Calculated properties

According to rMS-RPBEl, tetragonal ScZnIn2 (P4/mmm) has a cell volume of 82.66 Å³, a number of formula units Z of 1 and a volume per atom of 20.67 Å³.
At the PBE level, tetragonal CoPtFe (I4mm) shows a cell volume of 78.03 Å³, a number of atoms in the cell of 6 and a volume per atom of 13.00 Å³.